{"formula": "NaPbYO3", "sg": "P21/m", "xc": "r2SCAN+rVV10", "main component Vzz of the EFG tensor at Y [×10²¹ V/m²]": 7.93, "Y quadrupolar asymmetry parameter ηQ": 0.39}